Within HSE, Yb₂Co₃O₈ in No. 5 is found to have a calculated bandgap energy of 2.48 eV. Within r2SCAN shifted to the HSE06 gap, TlMgIO6 in P312 is found to have a RI (long-wavelength limit) of 2.08, an ε_inf of 4.32, a n(589 nm) of 2.20, a double refraction at long wavelengths of 0.009, a birefringence at 589 nm of 0.081 and a direct absorption onset at α = 1 μm⁻¹ of 2.30 eV. Within r²SCAN, the (112̄0) facet of ZrMoP in No. 189 (top layer Mo, then 2 Zr) is found to have a work function φ of 3.92 eV. LiSnVCl6 in P-31c was studied in r2SCAN+U, where its net magnetization equals 0.00 Bohr magnetons per atom. CuAu₆ in No. 166 was studied in r²SCAN, where its imaginary part of the dielectric constant due to interband transitions at 0.5 eV equals 17, its imaginary part of the dielectric constant due to interband transitions at 0.75 eV equals 4.6, its imaginary part of the dielectric constant due to interband transitions at 1 eV equals 2.0, its imaginary part of the dielectric constant due to interband transitions at 1.25 eV equals 1.0, its imaginary part of the dielectric constant due to interband transitions at 1.5 eV equals 1.3 and its imaginary part of the dielectric constant due to interband transitions at 2 eV equals 4.3. Within HSE, La2AsP in R-3m is found to have a calculated bandgap energy of 0.00 eV. Within r²SCAN, Ca2PtAs2 in C2/m is found to have a calculated band gap including spin-orbit coupling of 0.00 eV. Within r²SCAN, Mg6Ga5Sn in Immm is found to have a maximum ρλ over the transport axes of 9.84 ×10⁻¹⁶ Ω m². Within r²SCAN, Ca₃NiCu₂Al₆ in No. 166 is found to have a L* of 82, a CIELAB a* (+ red, − green) of 2, a yellowness (b*) of 5 and a CIE 1976 a,b chroma of 6. Within r²SCAN, ScMgHfAg in P4mm is found to have an imaginary part of the dielectric constant due to interband transitions at 3 eV of 9.4 and an imaginary part of the dielectric constant due to interband transitions at 5 eV of 4.2. In₂Ga₂Sb₃As in No. 156 ((0001)-plane biaxial strain: +3%) was studied in r²SCAN, where its cell length a equals 4.529 Å, its cell parameter along the c axis equals 14.38 Å, its crystallographic density Dx equals 5.261 g/cm^3, its avg. NN distance rNN equals 2.694 Å, its shortest bond length from Sb to its first coordination sphere equals 2.665 Å and its longest Sb–X distance (X = first-shell neighbor) equals 2.846 Å. Am5V2O12 in C2/m was studied in r2SCAN+U, where its calculated bandgap energy equals 0.00 eV. Within SevenNet-l3i5 (machine-learned potential), MgCdPb₂N₄ in No. 82 is found to have a lowest zone-centre optic mode frequency (negative when imaginary) of 83.44 1/cm. YBi3 in Pmm2 was studied in r2SCAN+rVV10, where its shortest Bi–Bi bond length equals 3.04 Å and its closest Y–Bi contact distance equals 3.19 Å. Within r²SCAN, Sr₂PtCuP₂ in No. 187 is found to have a mean Bader charge on strontium atoms of 1.43 e, a mean Bader charge on platinum atoms of -0.88 e, a mean Bader charge on copper atoms of -0.06 e and a mean Bader charge on phosphorus atoms of -0.96 e. Ga₅Ge₃ in No. 12 (nonmagnetic calculation) was studied in r²SCAN, where its mean atomic volume equals 21.1 Å^3/atom.